First-principles data

When La3YGa4 (space group P4/mmm) is calculated with DFT (r2SCAN), the unit-cell volume is 206.0 Å³ and the number of atoms in the cell is 8. When HfSi4Ti (space group Amm2, no. 38) is calculated with DFT (PBE), the unit cell volume is 184.7 Å³, the number of formula units Z is 2 and the volume per atom is 15.39 Å³. When AgAuCs6O2 (space group P-6m2, no. 187) is calculated with SevenNet-0 (machine-learned potential), the unit-cell volume (Z = 1) is 394.7 Å³. We ran DFT (r2SCAN) on AuPdS4V2 (space group P-3m1, no. 164) and found that its unit cell volume (Z = 1) is 131.0 Å³ and its volume per atom is 16.38 Å³. When GeN8SiSn2Zn4 (space group P1, no. 1) is calculated with DFT (r2SCAN), the cell volume V is 193.8 Å³ and the number of formula units Z is 1. When Ba2Pb3SnS6 (space group C2) is calculated with hybrid DFT (HSE06), the volume of the conventional unit cell (Z = 2) is 690.0 Å³. When Ca5HSn3 (space group I4/mcm, no. 140) is calculated with DFT (r2SCAN), the volume of the conventional unit cell (Z = 4) is 996.8 Å³ and the volume per atom is 27.69 Å³. We ran hybrid DFT (HSE06) on CdCl6KSb (space group P312, no. 149) and found that its volume of the unit cell is 286.5 Å³ and its number of atoms in the cell is 9. We ran hybrid DFT (HSE06) on PtRu2Ti (space group P4/mmm, no. 123) and found that its cell volume is 56.25 Å³ and its number of atoms in the cell is 4. We ran DFT (r2SCAN) on Ga2N4TiZn (space group P3m1, no. 156) and found that its unit cell volume (8 atoms) is 87.92 Å³. We ran PET-OMAD-S (machine-learned potential) on ordered Mg0.5Cd0.5In2S4 (space group F-43m, no. 216) and found that its unit cell volume is 1262 Å³, its number of atoms in the cell is 56 and its volume per atom is 22.54 Å³. When HfNOTi (space group R3m, no. 160) is calculated with MACE-MPA-0 (machine-learned potential), the conventional cell volume (hexagonal axes, Z = 3) is 132.1 Å³ and the volume per atom is 11.01 Å³. When Ga3AlO3 (space group P-1) is calculated with DFT (r2SCAN), the volume of the conventional unit cell is 756.6 Å³, the number of formula units Z is 8 and the volume per atom is 13.51 Å³. When BiLa2LiO6 (space group P2_1/c, no. 14) is calculated with DFT (PBE), the cell volume V is 283.4 Å³ and the number of formula units Z is 2. We ran r2SCAN+U on CoLaO3 (space group Pnma, no. 62) and found that its volume of the unit cell is 238.6 Å³, its number of atoms in the cell is 20 and its volume per atom is 11.93 Å³. We ran BEEF-vdW on AsHf2Te2 (space group C2/m, no. 12) and found that its unit cell volume is 268.7 Å³ and its number of formula units Z is 2. We ran r2SCAN+rVV10 on CaPbTe2 (space group Fd-3m, no. 227) and found that its conventional cell volume is 2136 Å³ and its number of atoms in the cell is 64. We ran r2SCAN+U on CoF8Ni3 (space group C222, no. 21) and found that its unit cell volume (Z = 2) is 298.6 Å³ and its volume per atom is 12.44 Å³. When Co7Ir (space group P4/mmm, no. 123) is calculated with DFT (PBEsol), the unit cell volume is 89.18 Å³ and the number of atoms in the cell is 8. When CCrNZr (space group R3m, no. 160) is calculated with DFT (PBE) (remark: not the ground state), the unit-cell volume (hexagonal axes) is 129.6 Å³ and the number of atoms in the cell is 12. When AlPo2Tl (space group I4/mcm, no. 140) is calculated with DFT (PBEsol), the unit-cell volume is 505.0 Å³ and the number of formula units Z is 4. When As9Cs5Cu15O40Rb10Sb (space group Cm, no. 8) is calculated with DFT (r2SCAN), the volume of the conventional unit cell is 2926 Å³ and the number of atoms in the cell is 160. We ran DFT (r2SCAN) on AlB2BaGaO7 (space group R3, no. 146) and found that its conventional cell volume (hexagonal axes, Z = 3) is 548.6 Å³. We ran hybrid DFT (HSE06) on Ge7Nb10 (space group P-31m, no. 162) and found that its unit-cell volume (17 atoms) is 280.9 Å³. We ran DFT (r2SCAN) on ordered Sn0.5Ge0.5Te (space group P2_1/m, no. 11) and found that its conventional cell volume is 242.7 Å³ and its number of atoms in the cell is 8. When AlTa2W5 (space group Pm, no. 6) is calculated with DFT (r2SCAN), the conventional cell volume is 130.1 Å³ and the number of atoms in the cell is 8. When TiTe2 (space group Fd-3m) is calculated with HSEsol, the cell volume V (Z = 16) is 1283 Å³. We ran rVV10 on C6HBr2N3O6 (space group C2, no. 5) and found that its volume of the unit cell (36 atoms) is 497.0 Å³. When ScGaN2 (space group P2/m) is calculated with DFT (PBEsol), the unit cell volume (16 atoms) is 166.5 Å³ and the volume per atom is 10.41 Å³. We ran PET-OMat-S+D3(BJ) (machine-learned potential) on Sr4TeSe3 (space group R-3m) and found that its unit cell volume (hexagonal axes) is 757.4 Å³ and its number of atoms in the cell is 24. We ran SevenNet-0 (machine-learned potential) on Ir7W (space group Fm-3m, no. 225) and found that its conventional cell volume is 472.3 Å³ and its number of formula units Z is 4. When SiYZn (space group P-6m2, no. 187) is calculated with DFT (r2SCAN), the unit-cell volume (Z = 1) is 58.77 Å³ and the volume per atom is 19.59 Å³.